| crystal | symmetry | system | theory | remark | result |
|---|---|---|---|---|---|
| monoclinic NpNiMgO$_{6}$ | C2/c, no. 15 | - | r2SCAN+U | - | energy above hull 122 meV/atom; density 6.74 g/cm³; formation energy with spin-orbit coupling -2.291 eV/atom |
| triclinic C$_{10}$H$_{24}$GaN$_{3}$ | P$\bar{1}$, no. 2 | - | r2SCAN+rVV10 | - | bulk modulus 11 GPa |
| (100)-oriented tetragonal AlTaY surface | P4/nmm, no. 129 | 10.1 Å film | HSE12 | doubtful: it includes the strain energy of another functional's geometry | surface energy 1.8 J/m2 |
| tetragonal NiTlCs$_{2}$OF$_{5}$ | I4mm, no. 107 | - | r2SCAN+U | - | electrons per atom (filled shells, Ni 3d) 8.1; band centre from the valence band top (filled shells, Ni 3d) -2.91 eV; electrons per atom (filled shells, O 2p) 5.1; band centre from the valence band top (filled shells, O 2p) -1.15 eV; electrons per atom (filled shells, F 2p) 5.7; band centre from the valence band top (filled shells, F 2p) -3.31 eV |
| monoclinic InCuY$_{4}$ | C2/c, no. 15 | - | r²SCAN | - | states at the Fermi level per eV per atom of its element (Y 4d) 0.86; states at the Fermi level per eV per atom of its element (Cu 3d) 0.089; states at the Fermi level per eV per atom of its element (In 5s) 0.026; states at the Fermi level per eV per atom of its element (In 5p) 0.38 |
| tetragonal Ag$_{2}$RhTi | I4/mmm, no. 139 | at 4.5 GPa | rev-vdW-DF2 | - | density of states within about 0.2 eV of the Fermi level 0.438 states/eV per atom; mean Fermi velocity 3.989 10⁵ m/s |
| cubic MgBa$_{4}$Sb$_{3}$O$_{12}$ | Im$\bar{3}$m, no. 229 | - | r²SCAN | metallic, and in good metals electrons carry most of the heat | bulk over shear modulus 1.54; longitudinal sound speed 6.17 km/s; transverse sound speed 3.64 km/s; mean sound speed 4.03 km/s; Debye temperature 497 K; minimum lattice thermal conductivity 1.3 W/(m K) |
| monoclinic Ti$_{2}$AsF | Pc, no. 7 | - | r2SCAN+rVV10 | the magnetic order is undecided | net moment 0.1 μB/atom |
| tetragonal Sc$_{2}$Nd$_{2}$BaO$_{7}$ | P4$_{2}$/mnm, no. 136 | - | r²SCAN | - | mean Bader charge (Ba) 1.54 e; mean Bader charge (Nd) 2.16 e; mean Bader charge (Sc) 2.06 e; mean Bader charge (O) -1.43 e |
| monoclinic AlZr$_{2}$Si$_{2}$ | C2/c, no. 15 | - | r²SCAN | - | mean interband ε2 from 800 to 2500 nm 34 |
| Am2O2Br | C2/m | - | HSE | - | calculated least direct gap 0.48 eV |
| stannite CZGeS | - | - | r²SCAN | - | lattice thermal conductivity in its best direction at 300 K by the Boltzmann equation in r2SCAN 9.61 W/(m K) |
| amorphous Sn51In49 oxide | - | - | r2SCAN+rVV10 | a learned potential made the glass; this method failed its lab check; its conductivities tend to be low | Allen-Feldman thermal conductivity (100 K) 0.438 W/(m K); Allen-Feldman thermal conductivity (150 K) 0.579 W/(m K); Allen-Feldman thermal conductivity (200 K) 0.677 W/(m K); Allen-Feldman thermal conductivity (250 K) 0.746 W/(m K); Allen-Feldman thermal conductivity (400 K) 0.854 W/(m K); Allen-Feldman thermal conductivity (500 K) 0.886 W/(m K) |
| triclinic WOI$_{2}$ | P$\bar{1}$, no. 2 | - | HSE06+D3 | - | density 6.08 g/cm³ |
| Ca4P2Se | Fd-3m | electrons | r2SCAN with spin–orbit coupling | - | Seebeck coefficient at 300 K (doping 1e+18 per cm³) -406 μV/K; Seebeck coefficient at 300 K (doping 1e+19 per cm³) -216 μV/K; Seebeck coefficient at 300 K (doping 1e+20 per cm³) -72 μV/K |
| monoclinic In$_{2}$ZnAg$_{2}$S$_{5}$ | Cm, no. 8 | Zn-on-In antisite defect, site 2a at 0.81 0 0.8 | HSE | - | transition level above valence band (0/-1) 0.11 eV; transition level below conduction band (0/-1) 1.13 eV |
| CdMgSSe | R3m | -1.5% biaxial strain in the (0001) plane | LDA | - | volume 24 Å³/atom |
| SrCuN | Pnma | - | r²SCAN | - | bulk modulus 74 GPa |
| tetragonal Al$_{2}$GaP$_{2}$As | I$\bar{4}$m2, no. 119 | +4.5% biaxial strain in the (001) plane, other dimensions held | PBEsol+D3(BJ) | - | calculated smallest direct gap 1.250 eV |
| CuAu2Zn3 | P4/mmm | - | r²SCAN | - | lowest optical phonon at the zone centre (negative if imaginary) 53.58 cm⁻¹ |
| CsCl-type ZnHo | - | - | r²SCAN | - | phonon-limited resistivity at 300 K 46 μΩ cm |
| tetragonal GaCuCl$_{4}$ | P$\bar{4}$2c, no. 112 | - | r²SCAN | - | powder d 0.24 pm/V; largest d with pump and harmonic polarised alike 0.32 pm/V; Miller ratio 0.023 pm/V |
| monoclinic CrMnTlO$_{6}$ | C2, no. 5 | - | r2SCAN+U | - | other spins edge below the valence band top 0.73 eV; other spins edge above the conduction band bottom 1.09 eV |
| trigonal MgCeNaCl$_{6}$ | P$\bar{3}$1c, no. 163 | - | r2SCAN+U | - | magnetisation 0.048 T |